Simulation summary

DFT (r2SCAN) predicts that Ba₂SnO₂Se₂ (I4/mmm) has a conduction-band effective mass parallel to the ab plane of 0.36 m₀ and a c-axis electron effective mass of 0.12 m₀.
r²SCAN+rVV10 predicts that CaPb4Se5 (I4/mmm) has a conduction-band effective mass parallel to the ab plane of 0.17 m₀ and a c-axis electron effective mass of 0.42 m₀.
DFT (r2SCAN) gives Na₂SnGeO₅ (P4/nmm) a conduction-band effective mass parallel to the ab plane of 0.32 m₀ and a c-axis electron effective mass of 0.39 m₀.
r²SCAN+U+rVV10 predicts that CsCuNiCl₆ (C2) has an effective mass of electrons along the crystallographic b axis of 1.0 m₀, a me* (2° from [101]) of 10 m₀ and a me* (13° from [101̄]) of 25 m₀.